| Formula | Space group | Functional | Chroma C* | Lightness L* | Redness a* | Yellowness b* | Least plasma energy over polarisations [eV] | Ratio of the second-greatest to the greatest of the three principal plasma energies |
|---|---|---|---|---|---|---|---|---|
| V3Hf4C3Cl7F | #156 | r2SCAN | 3 | 52 | 3 | 1 | 0.00 | 0.83 |